| Crystal | Symmetry | Theory | Result |
|---|---|---|---|
| rhombohedral Ga4In3Sb7 | R3m | PET-OMAD-S (machine-learned potential) | conventional cell volume (hexagonal axes, 42 atoms) 1307 Å³; volume per atom 31.12 Å³ |
| cubic AgSc2Zn | Fm-3m | rVV10 | conventional cell volume 315.7 Å³; number of atoms in the cell 16 |
| monoclinic Bi2MoO8Ti | C2 | DFT (PBE) | unit cell volume (24 atoms) 324.5 Å³ |
| MgS | F-43m | r2SCAN+rVV10 | unit cell volume 180.1 Å³; number of atoms in the cell 8 |